Calculated properties

When Na5HCl4 (I4/mmm, tetragonal) is calculated with GGA-PBEsol, the cell parameter a is 3.913 Å, the c-axis length is 27.31 Å, the ρ is 2.047 g/cm3 and the average nearest-neighbor distance ⟨d_NN⟩ is 2.655 Å.